crystal & symmetry & functional & result \\
\hline
C4 Hf3 Ti1 & R-3m, #166 & r2SCAN meta-GGA & unit cell volume (hexagonal axes) 286.1 Å³; number of formula units Z 3 \\
Ag2 In2 Se5 Te1 Zn2 & P1, #1 & GGA-PBEsol & unit cell volume 317.7 Å³; number of formula units Z 1 \\
Cl4 Cs1 In1 Zn1 & Pnma, #62 & r²SCAN+rVV10 & unit cell volume 825.2 Å³; number of atoms in the cell 28 \\
VAu & P4/mmm & GGA-PBEsol & unit cell volume 29.68 Å³; number of formula units Z 1 \\
Bi1 Ce1 Cu2 O2 Se2 & P4mm, #99 & r2SCAN meta-GGA & unit cell volume (8 atoms) 140.0 Å³ \\
gamma-MoC & P-6m2 & GGA-PBE & unit cell volume (2 atoms) 20.82 Å³ \\
Al1 Ga1 In2 P4 & Pmm2, #25 & GGA-PBEsol & unit cell volume 181.5 Å³; number of atoms in the cell 8 \\
Ba6 In1 Zn2 & Immm, #71 & r2SCAN meta-GGA & unit cell volume 1611 Å³; number of formula units Z 4 \\
Rb3AuC4N4 & R3c & r2SCAN meta-GGA & unit cell volume (hexagonal axes, Z = 6) 1601 Å³ \\
Hg4 Mg1 Se2 Te3 & R3m, #160 & MACE-MPA-0 (machine-learned potential) & unit cell volume (hexagonal axes) 1028 Å³; number of atoms in the cell 30; volume per atom 34.26 Å³ \\
C24H24MnN6O10 & P-1, #2 & r²SCAN+rVV10 & unit cell volume 601.9 Å³; number of formula units Z 1 \\
ZrTiGe2O8 & Immm & GGA-PBEsol & unit cell volume 252.6 Å³; number of atoms in the cell 24 \\
Dy2 Ni2 Te1 & P-6m2, #187 & PET-OMat-S (machine-learned potential) & unit cell volume (5 atoms) 111.4 Å³ \\
La2 O1 & P4/mmm, #123 & GGA-PBEsol & unit cell volume 66.09 Å³; number of atoms in the cell 3 \\
Al1 Mn2 Ni3 S8 & R-3m, #166 & r²SCAN+rVV10 & unit cell volume (hexagonal axes) 705.1 Å³; number of formula units Z 3 \\
pyrite-type ZnSe2 & Pa-3 & MACE-MPA-0 (machine-learned potential) & unit cell volume (Z = 4) 263.2 Å³; volume per atom 21.93 Å³ \\